DFT (LDA) gives MgWN2 in P63/mmc, no. 194 an orientationally averaged effective hole mass (harmonic average) of 0.368 m_e.

hybrid DFT (HSE06) predicts that CaCuN in P4/mmm, no. 123 has a computed minimum direct band gap of 1.16 eV, a bandgap calculated with spin–orbit coupling (SOC) of 0.42 eV and a computed SOC-corrected minimum direct gap of 1.12 eV.

hybrid DFT (HSE06) gives Ba2PdH6 in Cmce, no. 64 a computed minimum direct band gap of 2.56 eV and a bandgap calculated with spin–orbit coupling (SOC) of 2.51 eV.

r2SCAN+rVV10 gives BaTaNbS6 in P3, no. 143 (at 300 K) a size of cubic forces relative to harmonic forces in per cent for classical thermal motion of 19, a 100 × τ_4ph⁻¹/τ_total⁻¹ for heat-carrying modes of 15 and a percentage of κ_lat carried by phonon coherences of 23.